First-principles data

r2SCAN+U+rVV10 run on MnInBr2Cl in P21/m finished: E above hull = 45 meV/atom, mass per unit volume = 4.14 g/cc
r2SCAN+rVV10 run on Cs2PbYbCl6 in Fm-3m, #225 finished: distance between the nearest ytterbium and chlorine atoms = 2.67 Å, distance between the nearest lead and chlorine atoms = 2.83 Å, distance between the nearest cesium and chlorine atoms = 3.89 Å